At the r²SCAN level, rhombohedral Sc4Ru2RhIn (space group R-3m) shows a distance to the convex hull of 64 meV per atom, a cohesive energy per atom of 5.26 eV per atom, a DOS at EF of 0.61 per eV per atom, an unrenormalized Sommerfeld coefficient γ0 of 11.44 mJ/(mol K²) and a theoretical density of 7.05 g/cm^3.